Calculations on yttrium niobate (YNbO4) (P2/c) (element: Li) with derived from the filling of voids (a learned potential's choice of filling) yield a specific capacity Q at full Li insertion of 106 mAh/g.